DFT results

- RuK2Br2F4 (C2/m): DFT (r2SCAN) Ru local moment 1.18 μB, F local moment 0.07 μB
- AlSeBr7 (Pc): r2SCAN+rVV10 energy separation between the two highest valence bands 0.00 eV
- HfAg4Te4 (I-42m): DFT (r2SCAN) (remark: with spin-orbit coupling) energy above the convex hull of competing phases 31 meV/atom
- Sn6Mn6Mg (P6/mmm): DFT (r2SCAN) electronic DOS at the Fermi energy 0.41 per eV per atom
- SnGaKS4 (I-4): hybrid DFT (HSE06) computed smallest direct gap 3.536 eV [experiment: SnGaKS4 (cubic, Pa-3): band gap = 2.1 eV]
- AlRhO2 (P63/mmc): DFT (r2SCAN) number of 3p electrons per aluminum atom in filled states 0.6, EF-referenced center of mass of the occupied Al 3p partial DOS -6.01 eV, number of 4d electrons per rhodium atom in filled states 7.9, EF-referenced center of mass of the occupied Rh 4d partial DOS -2.05 eV, number of 2p electrons per oxygen atom in filled states 5.1, EF-referenced center of mass of the occupied O 2p partial DOS -5.05 eV
- Ba6SrCa8 (R-3): DFT (r2SCAN) elastic tensor component C11 21.4 GPa, elastic tensor component C12 6.1 GPa, elastic tensor component C13 6.7 GPa, elastic tensor component C33 23.7 GPa, elastic tensor component C44 3.6 GPa, elastic tensor component C14 3.1 GPa
- C8H10N2OS (P-1): r2SCAN+rVV10 absolute value of the nuclear quadrupole coupling constant of sulfur 36.8 MHz, highest ν_NQR(S) 18.7 MHz
- cubic carbon(111) on a boron arsenide (111)B substrate: r2SCAN+rVV10 shortest distance across the interface 1.61 Å
- SnScTe3 (P-31m): QSGW computed band gap Eg 1.25 eV
- tetragonal strontium hafnium oxide (I4/mcm), at 3 GPa: MACE-MPA-0 (machine-learned potential) cell volume per atom 13.7 Å3/atom
- chalcopyrite GaAs0.5P0.5 (I-42d), at 300 K: DFT (r2SCAN) median phonon MFP for thermal transport 440 nm, median heat-carrier speed 2.9 km s⁻¹, median lifetime of heat-carrying phonons 120 ps
- Fm-3m Cu(111) on Fm-3m GeTe(100): r2SCAN+rVV10 shortest distance across the interface 2.50 Å, interfacial dipole energy 0.683 eV
- In2Pt4YCa (P-6m2): hybrid DFT (HSE06) formation energy from the elements -0.99 eV per atom
- spinel MgYb2S4: r2SCAN+rVV10 formation energy from the elements -1.93 eV per atom
- TiAlCa2O5 (Cc): r2SCAN+U modulus of rigidity 60.9 GPa, Young's modulus (Y) 158 GPa, Poisson's ratio 0.30, theoretical density 3.50 g/cm^3, K 131 GPa, universal elastic anisotropy (AU) 0.31